{"compound": "Hg2SnS4", "space_group": "I-4", "method": "r2SCAN", "density [g/cm³]": 5.94, "energy above competing phases [meV/atom]": 44, "cohesive energy [eV/atom]": 2.57}
{"compound": "B₂AsSb", "space_group": "No. 160", "method": "WC", "hole mass (harmonic mean over directions) [m_e]": 0.223}
{"compound": "BaTa2O6", "space_group": "P4/mmm", "method": "PET-OMAD, Reuss's bound at 300 K (on a structure that the potential relaxed and DFT didn't)", "Reuss bulk modulus at 300 K by a learned potential [GPa]": 194}
{"compound": "Sr₂UF₈", "space_group": "No. 139", "method": "r²SCAN+U", "remark": "the magnetic order is undecided", "net magnetic moment [μB per atom]": 0.18}
{"compound": "WMoCuAl5", "space_group": "P4/mmm", "method": "PBEsol", "lattice constant a [Å]": 3.753, "lattice constant c [Å]": 8.176, "density [g/cm³]": 6.895, "mean distance to the nearest neighbour [Å]": 2.654}
{"compound": "cubic Na₂S", "method": "PBEsol", "bulk modulus [GPa]": 30, "measured": "bulk modulus 49.4 GPa (antifluorite)"}
{"compound": "Li3Ga2", "space_group": "R-3m", "method": "RPBE", "computed band gap [eV]": 0.00}
{"compound": "Ce₂TiN₃", "space_group": "No. 71", "method": "PBE", "formation energy [eV per atom]": -1.44}
{"compound": "ordered USe₀.₇₅S₁.₂₅", "space_group": "No. 6", "method": "r2SCAN", "volume [Å³ per atom]": 22.0}
{"compound": "RbFeF4", "space_group": "P4/mbm", "method": "r²SCAN+U fit to orders, Monte Carlo", "Néel temperature by the fit to orders [K]": 183, "measured": "RbFeF4 (phase not stated): Néel temperature 133 K (single crystal, Mössbauer spectroscopy)"}
{"compound": "YbLuMg2", "space_group": "Fm-3m", "method": "r2SCAN", "density [g/cm³]": 6.08, "energy above competing phases [meV/atom]": 39, "cohesive energy [eV/atom]": 2.50, "states at Fermi level [per eV per atom]": 1.20}
{"compound": "CsCaRu4Sb4", "space_group": "P4/mmm", "method": "the learned potential PET-MAD, at its own relaxed structure and not DFT's", "volume in a learned potential, at its own relaxed structure [Å³ per atom]": 25.10, "formation energy in a learned potential, at its own relaxed structures [eV per atom]": -0.336, "energy above rivals in a learned potential, at its own relaxed structures [meV per atom]": 100}
{"compound": "Be₂AsO₂", "space_group": "No. 143", "method": "r²SCAN+rVV10", "density [g/cm³]": 3.01, "energy above competing phases [meV/atom]": 191, "cohesive energy [eV/atom]": 5.53}
{"compound": "NpF4", "space_group": "Pm-3m", "method": "r2SCAN", "remark": "the magnetic order is undecided", "largest atomic moment [μB]": 2.63, "magnetisation [T]": 0.14, "lead of parallel spins over the best other order [meV per magnetic atom]": -1}
{"compound": "SrCa₃Sb₂O", "space_group": "No. 44", "method": "HSE06", "computed band gap [eV]": 1.51}
{"compound": "β-LiAl", "space_group": "Fd-3m", "method": "r2SCAN", "shear modulus [GPa]": 41, "Young's modulus [GPa]": 97}
{"compound": "TcPt2", "space_group": "I4/mmm", "method": "r2SCAN", "depth of absorption at 30.4 nm by TDDFT [nm]": 11.3, "depth of absorption at 58.4 nm by TDDFT [nm]": 3.8, "reflectance at 30.4 nm by TDDFT [%]": 1.61, "reflectance at 58.4 nm by TDDFT [%]": 28.3}
{"compound": "KNb₃Se₆", "space_group": "No. 182", "method": "r2SCAN", "density [g/cm³]": 4.81, "cohesive energy [eV/atom]": 4.70, "states at Fermi level [per eV per atom]": 0.62}
{"compound": "ordered Si₀.₅Ge₀.₂₅Sn₀.₂₅", "space_group": "No. 156", "method": "WC", "lowest optical phonon at the zone centre (negative if imaginary) [cm⁻¹]": 58.93}
{"compound": "K₂La₂Ti₃O₁₀", "space_group": "No. 139", "method": "r2SCAN", "computed least direct gap [eV]": 2.67}
{"compound": "2H-WSSe", "space_group": "No. 186", "system": "biaxially strained by +2% in the (0001) plane", "method": "PBE+D3(BJ)", "static dielectric constant": 12.8}
{"compound": "CaTiSiO5", "space_group": "C2/c", "method": "the Bethe-Salpeter equation (on r²SCAN's bands)", "binding energy of the lowest singlet exciton by the Bethe-Salpeter equation [eV]": 1.160, "height of the first bright exciton above the lowest singlet [meV]": 0.000, "separation of the lowest singlet from the first that isn't dark [meV]": 0.000, "total oscillator strength of the first bright exciton [per nm³]": 1.84, "best-polarised oscillator strength of the first bright exciton [per nm³]": 5.5, "height of the lowest singlet exciton above the lowest triplet [meV]": 173.8}
{"compound": "WMoN2", "space_group": "P3m1", "method": "PBE", "computed band gap [eV]": 0.00}
{"compound": "K₂TeO₃", "space_group": "No. 147", "method": "r2SCAN", "density [g/cm³]": 3.49, "energy above competing phases [meV/atom]": -104, "cohesive energy [eV/atom]": 3.72}
{"compound": "TlNiCl₃", "space_group": "No. 221", "method": "r²SCAN+rVV10", "density [g/cm³]": 5.62, "energy above competing phases [meV/atom]": 33, "cohesive energy [eV/atom]": 3.38}
{"compound": "CrAl", "space_group": "No. 221", "method": "r2SCAN", "bulk modulus [GPa]": 108}
{"compound": "AgTaSe3", "space_group": "Cmcm", "method": "r²SCAN+rVV10", "density [g/cm³]": 8.31, "cohesive energy [eV/atom]": 4.54, "states at Fermi level [per eV per atom]": 0.037}
{"compound": "PbMgSe2", "space_group": "R-3m", "method": "LDA", "volume [Å³ per atom]": 23.7}
{"compound": "LiYF₄", "space_group": "No. 125", "method": "r²SCAN0", "formation energy [eV per atom]": -4.14}
{"compound": "BPSe₂S₂", "space_group": "No. 5", "method": "r²SCAN+rVV10", "computed least direct gap [eV]": 1.77}
{"compound": "Ta3W2Rh3Si4", "space_group": "Pm", "method": "r2SCAN", "net magnetic moment [μB per atom]": 0.00}
{"compound": "KNaTe2", "space_group": "Pmma", "method": "r²SCAN+rVV10", "shear modulus [GPa]": 7, "Young's modulus [GPa]": 18}